When Br2Cl2KPdRb [P2/m, #10] is calculated with MS2 (remark: doubtful: it includes the strain energy of another functional's geometry), the mixing enthalpy with respect to Pmmm RbKPdBr4 and Pmmm RbKPdCl4 is 0.472 meV/atom.